Within r2SCAN+rVV10 shifted to the HSE06 gap, Fe4Te3S (P4mm) is found to have a refractive index at 589 nm (across c) of 5.12 and a refractive index at 589 nm (along c) of 3.52.
Measurements on Mg1 O4 S1 (orthorhombic, Cmcm) find a refractive index of 1.56 (at 589 nm, single value). Measurements on Mg1 O4 S1 (phase not stated) find a refractive index of 1.568 (at 589 nm). Within r2SCAN shifted to the HSE06 gap, Mg1 O4 S1 (Pmn2_1) is found to have a refractive index at 589 nm (along a) of 1.61, a refractive index at 589 nm (along b) of 1.64 and a refractive index at 589 nm (along c) of 1.64.